Compound  Space group  Functional  Remark  Result
ordered Al2Sn0.5Si0.5S  I-4, no. 82  r²SCAN  -  volume of the unit cell 370.8 Å³; number of atoms in the cell 16; volume per atom 23.17 Å³
AlLaPt  P4/nmm, no. 129  rVV10  -  volume of the unit cell (Z = 2) 137.6 Å³
Co2Fe15Nd2  R-3m, no. 166  r²SCAN  -  volume of the unit cell (hexagonal axes) 800.9 Å³; number of formula units Z 3
Bi4O5S  P2/c, no. 13  r²SCAN+rVV10  -  volume of the unit cell 345.2 Å³; number of formula units Z 2
Ga2LaLuZr  I-4m2, no. 119  r²SCAN-L  -  volume of the unit cell 247.9 Å³; number of formula units Z 2; volume per atom 24.79 Å³
Au3Pt  Pmmm, no. 47  HISS  -  volume of the unit cell 67.30 Å³; number of atoms in the cell 4
N5RuTa2V2  P3m1, no. 156  PET-OMAD-S (machine-learned potential)  -  volume of the unit cell 96.36 Å³; number of atoms in the cell 10
CdH6IrNa  F-43m, no. 216  revTPSS  -  volume of the unit cell (Z = 4) 331.5 Å³
B2Rh3Y  P6/mmm, no. 191  SevenNet-0 (machine-learned potential)  -  volume of the unit cell (Z = 1) 80.46 Å³; volume per atom 13.41 Å³
Pd4Si3Ge  Pm  WC  -  volume of the unit cell 121.0 Å³; number of formula units Z 1
Al2Cu2NiRhTa2  P-4m2, no. 115  LDA  -  volume of the unit cell 108.1 Å³; number of atoms in the cell 8; volume per atom 13.51 Å³
CGe3  R3m, no. 160  PBEsol  -  volume of the unit cell (hexagonal axes) 206.1 Å³; number of atoms in the cell 12
stillwellite-type BO5PrSi  P31, no. 144  r²SCAN  -  volume of the unit cell 271.9 Å³; number of formula units Z 3; volume per atom 11.33 Å³
BiCu3Mg2  R-3m, no. 166  r²SCAN-L  -  volume of the unit cell (hexagonal axes, Z = 3) 336.8 Å³; volume per atom 18.71 Å³
Pt3Ga2Bi  Cmcm  r²SCAN  -  volume of the unit cell (Z = 4) 449.3 Å³
KNbS2  P63/mmc, no. 194  PBE  -  volume of the unit cell (8 atoms) 163.0 Å³
tungsten phosphide  P-6m2, no. 187  PBEsol  -  volume of the unit cell 28.49 Å³; number of formula units Z 1
ordered GaP0.2As0.8  R3m, no. 160  GFN1-xTB (tight binding)  -  volume of the unit cell (hexagonal axes) 710.6 Å³; number of atoms in the cell 30
Co3Ga  Fm-3m, no. 225  PBEsol  doubtful  volume of the unit cell 176.6 Å³; number of formula units Z 4; volume per atom 11.04 Å³
Ge3HfRu3Sc2  Amm2, no. 38  r²SCAN  -  volume of the unit cell 290.9 Å³; number of formula units Z 2
CuHgF7  P21  SCAN  -  volume of the unit cell (Z = 2) 249.5 Å³
GaIn2N3  P3m1, no. 156  rSCAN  -  volume of the unit cell 85.16 Å³; number of atoms in the cell 6
ordered Zn0.5Cd0.5GeAs2  I-4, no. 82  PET-OMat-S (machine-learned potential)  -  volume of the unit cell 399.4 Å³; number of atoms in the cell 16
AgBr6CsPd  F-43m, no. 216  r²SCAN+rVV10  -  volume of the unit cell (Z = 4) 1148 Å³
GaI3  P21/c  r²SCAN+D4  -  volume of the unit cell (16 atoms) 667.5 Å³
Bi3VO7  P-1  r²SCAN+rVV10  -  volume of the unit cell (44 atoms) 659.6 Å³
LiAl(CO3)2·10H2O  P-1  r²SCAN+rVV10  -  volume of the unit cell 303.2 Å³; number of atoms in the cell 40; volume per atom 7.580 Å³
rock-salt magnesium selenide  -  PBEsol  -  volume of the unit cell 161.9 Å³; number of atoms in the cell 8
BiNaSe8W2  C2/m, no. 12  HSE06  -  volume of the unit cell 1286 Å³; number of atoms in the cell 48
AgNdSn  P63mc, no. 186  r²SCAN  -  volume of the unit cell 152.2 Å³; number of atoms in the cell 6; volume per atom 25.36 Å³
HfNbO4  P21212, no. 18  PBEsol  -  volume of the unit cell (12 atoms) 142.7 Å³
S3SeTe2Zn6  C2, no. 5  PET-OMat-S (machine-learned potential)  -  volume of the unit cell (Z = 2) 569.1 Å³; volume per atom 23.71 Å³